First-principles data

Crystal, Symmetry, Functional, Result
triclinic C20H22CuO4, #2, r2SCAN+rVV10, number of electrons in occupied 2p states per O atom 4.7; occupied O 2p band center relative to the valence band maximum -4.18 eV
orthorhombic BiCl2F, #71, r2SCAN+rVV10, number of electrons in occupied 2p states per F atom 5.6; occupied F 2p band center relative to the valence band maximum -3.64 eV